Computed values

crystal, space group, system, theory, remark, result
Ba5SeS4, Immm, holes, HSE06 + SOC, -, highest power factor normalised by the relaxation time at 300 K 16 ×10¹⁰ W/(m K² s); highest power factor normalised by the relaxation time at 600 K 32 ×10¹⁰ W/(m K² s); highest power factor normalised by the relaxation time at 900 K 46 ×10¹⁰ W/(m K² s)
CdCu2SeSnTe3, "Cm, no. 8", electron transport, HSE06 + SOC, -, highest power factor normalised by the relaxation time at 300 K 2.8 ×10¹⁰ W/(m K² s); highest power factor normalised by the relaxation time at 600 K 8.9 ×10¹⁰ W/(m K² s); highest power factor normalised by the relaxation time at 900 K 17 ×10¹⁰ W/(m K² s)
HfO6Ti2, "C2/m, no. 12", electron transport, HSE06 + SOC, -, peak τ-scaled power factor σS²/τ at 300 K under the constraint abs(S) ≥ 100 μV K⁻¹ 9.5 ×10¹⁰ W/(m K² s)
Hg(NH2)Cl, Pmma, holes, r2SCAN + SOC, -, highest power factor normalised by the relaxation time at 300 K 13 ×10¹⁰ W/(m K² s); highest power factor normalised by the relaxation time at 600 K 32 ×10¹⁰ W/(m K² s); highest power factor normalised by the relaxation time at 900 K 48 ×10¹⁰ W/(m K² s)
GeSeS, Pmm2, electrons, r2SCAN + SOC, "The undoped crystal's own electrons and holes change the coefficient by 10 μV/K or more up to 10¹⁹ per cm³ at 600 K and up to 10¹⁹ at 900 K, and the second set's often at heavier doping and lower temperature too. Those values hang on the gap, and on giving electrons and holes the same relaxation time. r2SCAN usually makes a gap too narrow. HSE06 gives these bands a gap of 0.92 eV", highest power factor normalised by the relaxation time at 300 K 6.9 ×10¹⁰ W/(m K² s); highest power factor normalised by the relaxation time at 600 K 24 ×10¹⁰ W/(m K² s); highest power factor normalised by the relaxation time at 900 K 50 ×10¹⁰ W/(m K² s)
CdGeN2, I-42d, electrons, HSE06 + SOC, -, highest power factor normalised by the relaxation time at 300 K 1.7 ×10¹⁰ W/(m K² s); highest power factor normalised by the relaxation time at 600 K 4.6 ×10¹⁰ W/(m K² s); highest power factor normalised by the relaxation time at 900 K 8.4 ×10¹⁰ W/(m K² s)
AgAlSe4Zn2, "I-42m, no. 121", electron transport, HSE06 + SOC, -, highest power factor normalised by the relaxation time at 300 K 1.6 ×10¹⁰ W/(m K² s); highest power factor normalised by the relaxation time at 600 K 4.3 ×10¹⁰ W/(m K² s); highest power factor normalised by the relaxation time at 900 K 7.6 ×10¹⁰ W/(m K² s)
AsCdSbSn, "I2_12_12_1, no. 24", holes, HSE06 + SOC, -, highest power factor normalised by the relaxation time at 300 K 4.1 ×10¹⁰ W/(m K² s); highest power factor normalised by the relaxation time at 600 K 15 ×10¹⁰ W/(m K² s); highest power factor normalised by the relaxation time at 900 K 31 ×10¹⁰ W/(m K² s)